At the HSE06 level, BaPr₂ZnO₅ (I4/mcm, #140) (remark: 4f levels left out) shows a theoretical E_gap of 4.5 eV.
According to PBEsol+DMFT, Nb₄WCr₃N₄ (Amm2, #38) (-0.5% uniaxial deformation along [100]) has a theoretical E_gap of 0.0 eV.
According to HSE06, LaCuGe (I41md) has a theoretical E_gap of 0.0 eV.
At the HSE06 level, TlVCl₆ (R3̄, #148) shows a theoretical E_gap of 1.6 eV.
According to HSE06, Tl3Tm2BiSe6 (C2/m) (remark: 4f levels left out) has a theoretical E_gap of 1.1 eV.
At the BEEF-vdW level, PbO2 (Pnma) shows a theoretical E_gap of 0.0 eV. As measured, PbO2 (β, P42/mnm) has an optical gap of 1.7 eV.
At the HSE06 level, CaAgZnCl₅ (C2/c, #15) shows a theoretical E_gap of 4.8 eV.
At the HSE06 level, C₅H₆ClN₃ (P2₁/c, #14) shows a theoretical E_gap of 4.2 eV.